Calculated properties

IrCu6 in P-1 by DFT-PBEsol -> unit cell volume 82.81 Å³, number of formula units Z 1, volume per atom 11.83 Å³
silicon dicarbodiimide in Pn-3m by DFT-r2SCAN -> unit-cell volume (14 atoms) 292.9 Å³
MgCo6Ge6 in P6/mmm by DFT-r2SCAN -> volume of the unit cell (13 atoms) 166.1 Å³
Li4Ba2As3P in Amm2 by DFT-PBEsol -> cell volume V 421.7 Å³, number of formula units Z 2, volume per atom 21.08 Å³
Bi2NiSiS6 in P-1 by r2SCAN+rVV10 -> unit cell volume (Z = 2) 483.0 Å³
Pd3TeSe in R3 by DFT-r2SCAN -> conventional cell volume (hexagonal axes) 302.1 Å³, number of atoms in the cell 15
ordered AlTeBr0.25Cl0.25I0.5 in P1 by rev-vdW-DF2 -> volume of the unit cell (12 atoms) 418.6 Å³
ZrHf2SiO8 in Pmmm by SevenNet-0 (machine-learned potential) -> cell volume 141.2 Å³, number of atoms in the cell 12
Rb3GeOS2 in C2/m by r2SCAN+rVV10 -> unit-cell volume 771.7 Å³, number of atoms in the cell 28, volume per atom 27.56 Å³
K2Ni2(SO4)3 in P213 by r2SCAN+U -> volume of the unit cell (76 atoms) 956.8 Å³, volume per atom 12.59 Å³
BaCaAsBr in R-3m by DFT-PBEsol -> cell volume V (hexagonal axes, 24 atoms) 805.4 Å³
In4BiSb3S4 in P1 by HSE06+D3(BJ) -> unit cell volume 328.3 Å³, number of formula units Z 1
Y3RhAg in C2/m by DFT-r2SCAN -> volume of the conventional unit cell (20 atoms) 492.6 Å³, volume per atom 24.63 Å³
Fr2CdSnPo4 in C2 by r2SCAN+rVV10 -> volume of the conventional unit cell 720.6 Å³, number of atoms in the cell 16, volume per atom 45.04 Å³
Pt6GeSi2 in P-6 by DFT-r2SCAN -> cell volume V 133.8 Å³, number of atoms in the cell 9
Cu3Se2S in Imm2 by r2SCAN+rVV10 -> cell volume V (Z = 2) 226.3 Å³